Computed values

* Ca2FeO6Rh (P-1): r²SCAN calculated width of the forbidden gap in the insulating spin sub-band 0.91 eV